{"compound": "tetragonal SnS₂ (tin disulfide)", "space_group": "I-42d", "method": "optB88-vdW", "remark": "doubtful: it relaxed to a cell whose proportions differ from the given one's by over 8%", "unit-cell volume [Å³]": 331.9, "number of atoms in the cell": 12, "volume per atom [Å³]": 27.66}
{"compound": "monoclinic BaZn₂(PO₄)₂", "space_group": "P2₁/c", "method": "HSE06", "cell volume V [Å³]": 777.4, "number of atoms in the cell": 52, "volume per atom [Å³]": 14.95}
{"compound": "rhombohedral ordered Cd₀.₄Zn₀.₆O", "space_group": "R3m", "method": "PBEsol", "unit cell volume (hexagonal axes, 30 atoms) [Å³]": 400.4}
{"compound": "CaAl2C2", "space_group": "P2/m", "method": "PET-MAD-S 1.6 (machine-learned potential)", "unit cell volume [Å³]": 73.09, "number of formula units Z": 1}
{"compound": "IrSn2", "space_group": "C2/m", "method": "PBEsol", "volume of the unit cell (Z = 4) [Å³]": 244.9, "volume per atom [Å³]": 20.41}
{"compound": "tetragonal BeZnS₂", "space_group": "P-4m2", "method": "PBEsol", "cell volume (Z = 1) [Å³]": 66.22}
{"compound": "orthorhombic CsRbC₂N₂", "space_group": "Pmm2", "method": "PBEsol", "unit cell volume [Å³]": 169.0, "number of formula units Z": 1}
{"compound": "Ba3Pb2SnS6", "space_group": "C2", "method": "PBEsol", "volume of the unit cell [Å³]": 684.8, "number of formula units Z": 2}
{"compound": "orthorhombic Li₃H₂F", "space_group": "Immm", "method": "PBE0-1/3+SOC", "cell volume V (Z = 2) [Å³]": 95.97, "volume per atom [Å³]": 7.998}
{"compound": "orthorhombic Mn₂FeCo", "space_group": "Pmm2", "method": "MEAM (force field)", "unit-cell volume (4 atoms) [Å³]": 47.05}
{"compound": "tetragonal FeSbO₄ (iron antimonate)", "space_group": "I4₁md", "method": "r²SCAN+rVV10", "unit cell volume [Å³]": 263.0, "number of formula units Z": 4, "volume per atom [Å³]": 10.96}
{"compound": "trigonal CuAlS₂ (copper aluminum disulfide)", "space_group": "P3m1", "method": "r2SCAN", "conventional cell volume [Å³]": 65.72, "number of formula units Z": 1}
{"compound": "cubic CdHg₃Te₄", "space_group": "P-43m", "method": "Stillinger-Weber (force field)", "conventional cell volume [Å³]": 270.2, "number of formula units Z": 1}
{"compound": "cubic Pd (palladium)", "space_group": "Fm-3m", "method": "SCAN", "conventional cell volume [Å³]": 59.14, "number of atoms in the cell": 4}
{"compound": "hexagonal YFe₃Co₂", "space_group": "P6/mmm", "method": "PBE", "cell volume V (6 atoms) [Å³]": 86.46}
{"compound": "LaCuO3", "space_group": "Pm-3m", "method": "r2SCAN", "unit cell volume (Z = 1) [Å³]": 56.65}
{"compound": "hexagonal SrNi₂Pt₃", "space_group": "P6/mmm", "method": "r2SCAN", "unit cell volume [Å³]": 101.4, "number of atoms in the cell": 6}
{"compound": "triclinic Rb₃NaPbO₄", "space_group": "P-1", "method": "r2SCAN", "unit cell volume (18 atoms) [Å³]": 377.6}
{"compound": "rhombohedral MgAl₂SnO₆", "space_group": "R3", "method": "r2SCAN", "conventional cell volume (hexagonal axes) [Å³]": 291.0, "number of formula units Z": 3}
{"compound": "zinc-blende indium phosphide", "method": "TM", "volume of the conventional unit cell [Å³]": 203.1, "number of formula units Z": 4, "volume per atom [Å³]": 25.39}
{"compound": "Pd2SiGe5P4", "space_group": "P1", "method": "r²SCAN+D3(BJ)-ATM", "volume of the unit cell (12 atoms) [Å³]": 218.9}
{"compound": "rhombohedral CaGa₂P₂O₇", "space_group": "R32", "method": "MACE-MPA-0 (machine-learned potential)", "volume of the unit cell (hexagonal axes) [Å³]": 553.7, "number of atoms in the cell": 36}
{"compound": "monoclinic PbHf(BO₃)₂", "space_group": "P2₁", "method": "r2SCAN", "unit-cell volume [Å³]": 233.2, "number of formula units Z": 2}
{"compound": "ScZrRuCo", "space_group": "P4mm", "method": "optPBE-vdW", "unit cell volume [Å³]": 65.90, "number of atoms in the cell": 4, "volume per atom [Å³]": 16.48}
{"compound": "AlB2-type zirconium diboride", "method": "PBEsol", "unit-cell volume (3 atoms) [Å³]": 30.27}
{"compound": "rhombohedral LaNaSeTe", "space_group": "R-3m", "method": "r2SCAN", "cell volume V (hexagonal axes, Z = 6) [Å³]": 774.3}
{"compound": "KTaN2", "space_group": "I-42d", "method": "r2SCAN", "unit cell volume (Z = 4) [Å³]": 293.9, "volume per atom [Å³]": 18.37}
{"compound": "orthorhombic IrAl₅", "space_group": "Pmmm", "method": "r²SCAN+SOC", "volume of the unit cell [Å³]": 89.35, "number of atoms in the cell": 6, "volume per atom [Å³]": 14.89}
{"compound": "tetragonal V₃Ta₂MoC₆", "space_group": "P4mm", "method": "HSE12", "unit cell volume (Z = 1) [Å³]": 117.8}
{"compound": "hexagonal Ta₂HgC", "space_group": "P6₃/mmc", "method": "r²SCAN+rVV10", "unit-cell volume [Å³]": 121.9, "number of formula units Z": 2}
{"compound": "orthorhombic Zr₂W₃Ti₃Si₈", "space_group": "Pmm2", "method": "PBE", "unit cell volume [Å³]": 253.0, "number of formula units Z": 1, "volume per atom [Å³]": 15.81}
{"compound": "triclinic Cs₂LuGaO₄", "space_group": "P1", "method": "r²SCANh", "cell volume V (48 atoms) [Å³]": 1046}